First-principles data

Crystal & Symmetry & Case & Method & Result \\
\hline
CdMgS2 & R3m & - & HSE03 & calculated minimum direct band gap 2.804 eV \\
rhombohedral SeSCl$_2$ & No. 146 & - & r²SCAN+D4 & calculated density 2.03 g/cm³ \\
tetragonal BePtSe2 & P42/mmc & temperature: 300 & Boltzmann equation in PET-MAD, on a structure that the potential relaxed and DFT didn't & off-diagonal share of the lattice thermal conductivity at 300 K in an MLIP-based BTE calculation 0.0 %; fraction of the scattering of heat-carrying phonons arising from four-phonon (4ph) processes at 300 K in a Boltzmann transport calculation with a machine learning interatomic potential (MLIP) 7 %; phonon mean free path at 50% cumulative lattice thermal conductivity at 300 K (BTE, machine-learning potential) 170.7 nm \\
AlBP2 & R3m & -1.5% biaxial strain in the (11-20) plane, other dimensions held & PBE0@PBE & calculated minimum direct band gap 3.005 eV \\
HfNbC2 & I41/amd & - & r2SCAN & bulk modulus K 280 GPa \\
monoclinic NbMo$_3$ & No. 10 & - & PBEsol & Poisson's ratio from the Hill-averaged bulk and shear moduli 0.312; longitudinal sound velocity v$_l$ (polycrystalline) 6.345 km s⁻¹; polycrystalline shear wave velocity 3.319 km s⁻¹; Θ$_D$ (elastic) 440.6 K \\
triclinic Be$_2$ReO$_5$F & No. 2 & - & r²SCAN+rVV10 & formation energy from the elements -2.37 eV/atom \\
tetragonal TiTa$_4$ & No. 87 & - & r2SCAN & bulk modulus K 179 GPa \\